Calculations on YGeTaO6 (P312) with DFT-r2SCAN yield a V/N of 12 Å^3/atom.
Calculations on beta-silver gallate (300 K) with DFT-r2SCAN yield a κ$_L$ along a of 0.74 W/m-K, a κ$_{lat}$ (b axis) of 1.0 W/m-K and a lattice thermal conductivity along the c axis of 0.88 W/m-K.
Calculations on a Pd$_7$Se$_4$(010)/rhombohedral GeTe(11$\bar{2}$0) stack with r2SCAN+rVV10 (remark: this method failed a lab check: work of separation) yield a work of separation of 1.61 J/m2.
With r2SCAN + SOC, we obtain for negative charge carriers (e⁻) in P3 Sb1 Sr6 (P2$_1$/m, No. 11) (remark: The undoped crystal's own electrons and holes change the coefficient by 10 μV/K or more up to 10¹⁸ per cm³ at 900 K, and the second set's often at heavier doping and lower temperature too. Those values hang on the gap, and on giving electrons and holes the same relaxation time. r2SCAN usually makes a gap too narrow. HSE06 gives these bands a gap of 1.28 eV) a maximum power factor per unit relaxation time (PF/τ) at 300 K of 11 ×10¹⁰ W/(m K² s), a maximum power factor per unit relaxation time (PF/τ) at 600 K of 19 ×10¹⁰ W/(m K² s) and a maximum power factor per unit relaxation time (PF/τ) at 900 K of 23 ×10¹⁰ W/(m K² s).
With DFT-r2SCAN, we obtain for the Tb-Ni-Au compound TbNi4Au (F-43m) a net magnetic moment excluding 4f moments of 1.39 μB per formula unit, a magnetization excluding 4f moments of 0.20 T and a degree of spin polarisation at the Fermi energy in per cent (4f moments omitted) of -71.
Calculations on Y$_2$Zr$_3$Si$_4$ (yttrium zirconium silicide) (P2$_1$/c, No. 14) with DFT-r2SCAN yield a smallest silicon–silicon separation d$_{min}$ of 2.50 Å, a nearest-neighbour bond length d(Zr–Si) of 2.71 Å and a nearest-neighbour bond length d(Y–Si) of 2.91 Å.
With rVV10, we obtain for BiGaSe$_3$ (bismuth gallium selenide) (R3m, No. 160) a lowest zone-center optical phonon frequency (negative if imaginary) of 16.96 cm⁻¹.
With DFT-r2SCAN, we obtain for Yb$_2$FeS$_4$ thiospinel an abs(m$_{spin}$) on Yb (SOC) of 0.48 μB, an abs(m$_{spin}$) on Fe (SOC) of 3.67 μB and a net spin moment μ$_S$ from a spin-orbit calculation of 5.73 μB per formula unit.